Task: estimate the RPBE result for Ba$_{5}$NiBi$_{2}$(100) surface (space group Pbam, No. 55) (remark: on (100), next to Ba and Ni).
Answer: dissociative adsorption barrier of gas-phase N$_{2}$ (RPBE) 0.34 eV, RPBE energy of the N$_{2}$ dissociation transition state relative to the gas-phase molecule and clean surface 0.34 eV and dissociative chemisorption energy of N$_{2}$ with fragments on neighbouring sites at the RPBE level -1.85 eV